Computed values

1. calcite-type FeBO₃ (space group R-3c), neutral oxygen interstitial, 40 atoms per supercell: PBEsol+DMFT largest screened d-shell local moment in the paramagnetic phase 4.721 μB, highest instantaneous on-site magnetic moment of the d electrons 4.747 μB
2. hexagonal La₂PtCuGe₂ (space group P-6m2): r2SCAN density of electronic states g(E) within roughly 0.2 eV on either side of the Fermi level 0.539 states/eV per atom, free-carrier plasma energy averaged over all directions 3.034 eV, intraband plasma frequency ωp (E ∥ ab) 3.668 eV, ωp ∥ c 0.835 eV, product of resistivity and electron mean free path, averaged over directions 26.65 10⁻¹⁶ Ω m², ρλ perpendicular to the c-axis 18.69 10⁻¹⁶ Ω m²
3. trigonal KPtO₆I (space group P312): HSE06 unit cell dimension a 5.160 Å, lattice parameter c 6.071 Å
4. rhombohedral PbTi(BO₃)₂ (space group R-3): r2SCAN incompressibility 123 GPa